When NpCd11 [Pm-3m, cubic] is calculated with r²SCAN, the V/N is 22.5 Å3/atom.
We ran HSE06 on KLaTe2 [R-3m] and found that its theoretical minimum direct band gap is 2.81 eV and its theoretical band gap with SOC is 1.91 eV.
We ran r²SCAN on SrZn2Si2 [I4/mmm, tetragonal] and found that its ratio of absorption cross-section to particle volume for a small sphere suspended in water at wavelengths of 400 to 700 nm is 9.4 μm²/μm³ and its ratio of absorption cross-section to particle volume for a small sphere suspended in water at wavelengths of 700 to 1350 nm is 5.0 μm²/μm³.
We ran RPBE on a (0001)-oriented surface of D019 WCo3 and found that its N adsorption energy (RPBE) is -0.69 eV.
We ran r²SCAN on Pd8Ga2Te [Imma, orthorhombic] and found that its formation enthalpy is -0.46 eV per atom.
When In2B3N5 [I-4m2] (at 2 GPa) is calculated with PET-OMat-S (machine-learned potential), the softest optical mode frequency at q = 0 (negative if unstable) is 38.70 1/cm.
We ran r²SCAN on CuSn [Cmcm, orthorhombic] and found that its energy width ΔE of the hyperbolic window is 0.00 eV and its average interband ε₂ between 800 and 2500 nm is 41.
When ordered Mg0.5Cd0.25Zn0.25S [P3m1, trigonal] (-1.2% biaxial strain in the (0001) plane) is calculated with PBEsol, the direction-averaged hole mass m_h (harmonic mean) is 0.613 mₑ, the strain energy is 2.327 meV atom⁻¹ and the mean in-plane stress σ_∥ (positive = tensile) is -1.304 GPa.
We ran r²SCAN on Mn2CoB2 [Cmmm, orthorhombic] and found that its imaginary permittivity ε″ at 633 nm is 19.
We ran r²SCAN on TlPdIO6 [P312, trigonal] and found that its theoretical energy gap is 1.60 eV.
When ordered Ga0.2Al0.8N [I-4, tetragonal] is calculated with LDA (remark: doubtful), the average electron effective mass is 0.37 mₑ.
We ran OFR2 on VWCN [Pmn21, orthorhombic] (on the lattice of NbWCN) and found that its theoretical energy gap is 0.00 eV.
We ran r²SCAN on Pd20Au3Ge6 [Fm-3m, cubic] (remark: with spin-orbit coupling) and found that its energy above the convex hull of competing phases is 71 meV atom⁻¹.
When Tl3LaNp2Te6 [C2/m, monoclinic] is calculated with r²SCAN+rVV10 shifted to the HSE06 gap, the theoretical absorption threshold measured from the band-gap energy is 0.77 eV, the direct-transition absorption onset at α = 10 × 10⁴ cm⁻¹ is 2.04 eV, the optical absorption coefficient for vertical transitions at a wavelength of 589 nm is 18 per μm and the theoretical maximum power conversion efficiency of a 0.5 μm thick solar cell from direct absorption is 12.5 %.
When EuPdSn [Pnma, orthorhombic] is calculated with r²SCAN, the V/N is 23.7 Å3/atom.
We ran r²SCAN on a (11-20)-oriented surface of Mn3WO6 [R-3, rhombohedral] and found that its E_surf is 0.85 J/m^2.
We ran HSE06 on Ba2AmTaO6 [C2/m] and found that its theoretical minimum direct band gap is 3.16 eV.
When CaPt5As [P4/mmm, tetragonal] is calculated with r²SCAN, the plasma frequency is 4.41 eV, the Fermi velocity v_F (rms) is 6.42 ×10⁵ m/s, the λ × ρ_0 is 17.9 ×10⁻¹⁶ Ω m², the ħω_p,min is 3.92 eV, the ω_p,max is 4.63 eV and the ρλ product along the best axis is 16.2 ×10⁻¹⁶ Ω m².
We ran r²SCAN+rVV10 on amorphous SiPAlOx (Si:P:Al = 60:30:10) (remark: a learned potential made the glass) and found that its vibrational specific heat (harmonic, T = 500 K) is 0.964 kJ/(kg K) and its vibrational specific heat (harmonic, T = 600 K) is 1.03 kJ/(kg K).
We ran HSE06 on an aluminum-for-silicon substitution complexed with a germanium-for-silicon substitution in 4H-SiC and found that its total magnetization for charge state q = 0 is 1 μB and its total magnetization for charge state q = -1 is 0 μB.
When CaY2GeC [P4/mmm, tetragonal] is calculated with r²SCAN, the Fermi-level density of states is 0.074 per eV per atom.
We ran r²SCAN on Cu2GaF6 [Pnnm, orthorhombic] and found that its root-mean-square displacement of copper atoms along a at 298 K is 0.127 Å, its rms displacement u_rms of Cu along [010] at T = 298 K is 0.115 Å, its rms thermal displacement of Cu atoms parallel to c at 298 K is 0.097 Å, its root-mean-square displacement of gallium atoms along a at 298 K is 0.114 Å, its rms displacement u_rms of Ga along [010] at T = 298 K is 0.090 Å and its rms thermal displacement of Ga atoms parallel to c at 298 K is 0.090 Å.
We ran r²SCAN on CaCuMg14O16 [Pmmm, orthorhombic] (at 300 K) and found that its upper cut-off frequency enclosing 50% of the integrated spectral thermal conductivity κ(ω) for 100 nm grains is 139 1/cm and its upper cut-off frequency enclosing 90% of the integrated spectral thermal conductivity κ(ω) for 100 nm grains is 358 1/cm.
We ran r²SCAN+U on hexagonal MnScO3 and found that its Mn-projected mean phonon frequency is 272 1/cm, its Sc-projected mean phonon frequency is 266 1/cm and its O-projected mean phonon frequency is 447 1/cm.
We ran HSE06 on C16H11N5S2 [P-1, triclinic] and found that its theoretical energy gap is 2.72 eV.
We ran r²SCAN on LiAcPd2Ge2 [P-3m1, trigonal] and found that its energy width ΔE of the hyperbolic window is 0.00 eV and its average interband ε₂ between 800 and 2500 nm is 25.
When amorphous SnGeWOx (Sn:Ge:W = 52:28:20) is calculated with r²SCAN+rVV10 (remark: a learned potential made the glass; this method failed its lab check; its conductivities tend to be low), the Allen–Feldman κ at 100 K is 0.341 W/mK, the Allen–Feldman κ at 150 K is 0.445 W/mK, the Allen–Feldman κ at 200 K is 0.514 W/mK, the Allen–Feldman κ at 250 K is 0.564 W/mK, the Allen–Feldman κ at 400 K is 0.647 W/mK and the Allen–Feldman κ at 500 K is 0.674 W/mK.
When Ba2MgCu [R3m, rhombohedral] (on the lattice of Ba2MgPd) is calculated with r²SCAN, the phonon resistivity ρ_ph perpendicular to c at T = 300 K is 47.34 μΩ cm, the ρ_ph(300 K) along c is 71.75 μΩ cm, the λ is 0.438 and the electronic mean free path at T = 300 K is 4.284 nm.
When NbSn2 [Fddd, orthorhombic] is calculated with r²SCAN, the 1D u_rms(Nb) at 0 K is 0.034 Å and the 1D u_rms(Sn) at 0 K is 0.041 Å.
When Sr4Fe4O11 [Cmmm, orthorhombic] (at 300 K) is calculated with r²SCAN+U, the 50% quantile of the κ_L-weighted phonon frequency distribution is 70 1/cm and the 90% quantile of the κ_L-weighted phonon frequency distribution is 313 1/cm.
We ran HSE06 on a learned potential's paths on calcium vacancy diffusion in CaAl2O4 [P21/m, monoclinic] (ion charge: 2, path: the easiest) and found that its migration barrier is 1.37 eV.
We ran PET-MAD-S 1.6 (machine-learned potential) on Li4AgAuSb2 [P-4m2, tetragonal] (2 + 2 superlattice) and found that its V/N is 17.8 Å3/atom.